{"compound": "Ta3SBr6Cl", "space_group": "P3m1", "method": "r²SCAN+rVV10 shifted to the HSE06 gap", "refractive index at 589 nm (E ⊥ c)": 2.32, "refractive index at 589 nm for light polarized along c": 2.74}
{"compound": "Co6HfTaTiSi6", "space_group": "Fmm2", "system": "at 15 GPa", "method": "PBEsol", "cell volume per atom [Å³/atom]": 12}
{"compound": "ScFeRh₂", "space_group": "Fm-3m, no. 225", "method": "r2SCAN", "optical reflectivity R at 450 nm [%]": 53, "optical reflectivity R at 550 nm [%]": 53, "optical reflectivity R at 633 nm [%]": 56, "optical reflectivity R at 650 nm [%]": 57}
{"compound": "C2/m Pt3Si(10-1) on Fm-3m Ag(110)", "method": "r²SCAN+rVV10", "interface separation energy [J/m^2]": 2.52, "smallest cross-interface atomic separation [Å]": 2.62, "contact potential difference Φ(Pt₃Si) − Φ(Ag) [eV]": 1.12}
{"compound": "Ca₄PCl₅", "space_group": "C2/m, no. 12", "system": "-1% uniaxial strain along [100]", "method": "DD-PBE0", "calculated minimum direct energy gap [eV]": 3.929}
{"compound": "Mg₃Si₂As₄", "space_group": "C2/c, no. 15", "method": "r²SCAN with spin–orbit coupling", "r2SCAN band gap with spin-orbit coupling [eV]": 1.02}
{"compound": "LaAgZn₂", "space_group": "Cmcm, no. 63", "method": "r2SCAN", "interband imaginary permittivity ε″ at 3 eV": 9.3, "interband imaginary permittivity ε″ at 5 eV": 5.4}
{"compound": "9R-BaSiO₃", "system": "nitrogen on the oxygen site, site 9e at 0.5 0 0", "method": "r²SCAN with HSE06 band edges", "PL FWHM (300 K, electron capture, initial charge 0) [eV]": 0.75}
{"compound": "PrPdSn", "space_group": "Pnma, no. 62", "method": "r2SCAN", "plasma frequency [eV]": 3.20, "root-mean-square Fermi velocity [×10⁵ m/s]": 3.74, "ρλ [×10⁻¹⁶ Ω m²]": 19.6, "ħω_p,min [eV]": 2.83, "highest plasma frequency ω_p in any direction [eV]": 3.73, "ρ × λ (best axis) [×10⁻¹⁶ Ω m²]": 13.3}
{"compound": "CrVO4-type FePO₄", "method": "r²SCAN+U", "magnetic moment [μB per atom]": 0.0}
{"compound": "C₆H₄Cl₃N", "space_group": "P2₁, no. 4", "method": "r²SCAN+rVV10", "hole effective mass along the b axis [m0]": 15}
{"compound": "KTlGeS3", "space_group": "C2/m", "method": "HSE06", "calculated lowest direct bandgap [eV]": 2.84, "calculated E_g (with SOC) [eV]": 2.39, "calculated minimum direct band gap with spin-orbit coupling [eV]": 2.80}
{"compound": "Ti₂Ru₃As₂", "space_group": "R3m, no. 160", "system": "n-type carriers", "method": "HSE06 with spin–orbit coupling", "maximum power factor per unit relaxation time (PF/τ) at 300 K [×10¹⁰ W/(m K² s)]": 16, "maximum power factor per unit relaxation time (PF/τ) at 600 K [×10¹⁰ W/(m K² s)]": 42, "maximum power factor per unit relaxation time (PF/τ) at 900 K [×10¹⁰ W/(m K² s)]": 59}
{"compound": "CrNi₅", "space_group": "P-62m, no. 189", "method": "r2SCAN", "magnetic moment [μB per atom]": 0.9}
{"compound": "AlInP₂(112) [zincblende (110)]/Ga₂AsP(100) [zincblende (110)] heterointerface, fit 3", "method": "r²SCAN+rVV10 with HSE06 band edges", "remark": "not checked against measurements", "VBO (AlInP₂ − Ga₂AsP) [eV]": -0.47, "CBO (AlInP₂ − Ga₂AsP) [eV]": -0.04}
{"compound": "2H-WSe₂", "system": "vacancy-tantalum pair (V_W–Ta_W)", "method": "HSE06", "remark": "another spin is within 0.1 eV", "total magnetic moment in charge state 0 [Bohr magnetons]": 3, "total magnetic moment in charge state -1 [Bohr magnetons]": 2, "total magnetic moment in charge state -2 [Bohr magnetons]": 3}